Computed values

- ordered PbS0.5Se0.5 (P4/nmm): rev-vdW-DF2 unit cell volume 223.5 Å³, number of atoms in the cell 8
- TaRuFeAl (F-43m): MACE-MPA-0 (machine-learned potential) unit cell volume (16 atoms) 223.7 Å³